With r²SCAN+rVV10, we obtain for monoclinic C12H22N2O3S [Pc, #7] a N 2p orbital occupancy per atom of 3.7, an occupied N 2p band centre relative to the VBM of -6.48 eV, a S 3p orbital occupancy per atom of 1.5 and an occupied S 3p band centre relative to the VBM of -7.26 eV. Calculations on Y3ScSn2 [Ibam] with DFT (r2SCAN) yield an Y 4d orbital occupancy per atom of 2.0, an yttrium 4d band centre (filled states only, Fermi level at zero) of -1.50 eV, a Sc 3d orbital occupancy per atom of 1.8, a scandium 3d band centre (filled states only, Fermi level at zero) of -1.07 eV, a Sn 5s orbital occupancy per atom of 1.4 and a tin 5s band centre (filled states only, Fermi level at zero) of -7.43 eV. Calculations on orthorhombic Gd3FeO6 [Cmc21, #36] with r²SCAN+U yield an O 2p orbital occupancy per atom of 4.9 and an occupied O 2p band centre relative to the VBM of -1.89 eV. With DFT (r2SCAN), we obtain for hexagonal Sc3Ni2IrSn3 [P-62m, #189] a Sc 3d orbital occupancy per atom of 1.9, a scandium 3d band centre (filled states only, Fermi level at zero) of -2.03 eV, a Ni 3d orbital occupancy per atom of 8.9, a nickel 3d band centre (filled states only, Fermi level at zero) of -1.81 eV, an Ir 5d orbital occupancy per atom of 8.2 and an iridium 5d band centre (filled states only, Fermi level at zero) of -2.92 eV. Calculations on orthorhombic CaMgPtIn [Cmc21, #36] with DFT (r2SCAN) yield a Pt 5d orbital occupancy per atom of 9.3, a platinum 5d band centre (filled states only, Fermi level at zero) of -3.26 eV, an In 5s orbital occupancy per atom of 1.5, an indium 5s band centre (filled states only, Fermi level at zero) of -5.71 eV, an In 5p orbital occupancy per atom of 3.0 and an indium 5p band centre (filled states only, Fermi level at zero) of -2.38 eV. Calculations on monoclinic Ce2Ac3UN6 [C2/m, #12] with DFT (r2SCAN) yield an Ac 5f orbital occupancy per atom of 0.3, an actinium 5f band centre (filled states only, Fermi level at zero) of -2.66 eV, a U 6d orbital occupancy per atom of 1.8, a uranium 6d band centre (filled states only, Fermi level at zero) of -3.52 eV, a U 5f orbital occupancy per atom of 2.6 and a uranium 5f band centre (filled states only, Fermi level at zero) of -1.77 eV. Calculations on hexagonal Co3Pd [P63/mmc, #194] with DFT (r2SCAN) yield a Co 3d orbital occupancy per atom of 7.7, a cobalt 3d band centre (filled states only, Fermi level at zero) of -2.76 eV, a Pd 4d orbital occupancy per atom of 9.3 and a palladium 4d band centre (filled states only, Fermi level at zero) of -3.73 eV. Calculations on Hf2TiZn5 [I4/mmm] with DFT (r2SCAN) yield a Hf 5d orbital occupancy per atom of 3.7, a hafnium 5d band centre (filled states only, Fermi level at zero) of -2.01 eV, a Ti 3d orbital occupancy per atom of 3.4, a titanium 3d band centre (filled states only, Fermi level at zero) of -1.78 eV, a Zn 3d orbital occupancy per atom of 9.9 and a zinc 3d band centre (filled states only, Fermi level at zero) of -7.68 eV. With DFT (r2SCAN), we obtain for orthorhombic ZrCoAl3 [Pnma, #62] a Zr 4d orbital occupancy per atom of 3.1, a zirconium 4d band centre (filled states only, Fermi level at zero) of -1.84 eV, a Co 3d orbital occupancy per atom of 8.1, a cobalt 3d band centre (filled states only, Fermi level at zero) of -1.70 eV, an Al 3p orbital occupancy per atom of 2.2 and an aluminum 3p band centre (filled states only, Fermi level at zero) of -3.36 eV. With DFT (r2SCAN), we obtain for monoclinic AgGaOS [P21/c, #14] an O 2p orbital occupancy per atom of 4.9, an occupied O 2p band centre relative to the VBM of -4.36 eV, a S 3p orbital occupancy per atom of 4.8 and an occupied S 3p band centre relative to the VBM of -2.54 eV. With DFT (r2SCAN), we obtain for Sc6Ga2Al [P-62m] an Al 3p orbital occupancy per atom of 2.8 and an aluminum 3p band centre (filled states only, Fermi level at zero) of -1.87 eV. Calculations on orthorhombic RhIr5 [Cmmm, #65] with DFT (r2SCAN) yield a Rh 4d orbital occupancy per atom of 8.2, a rhodium 4d band centre (filled states only, Fermi level at zero) of -3.45 eV, an Ir 5d orbital occupancy per atom of 7.8 and an iridium 5d band centre (filled states only, Fermi level at zero) of -3.95 eV.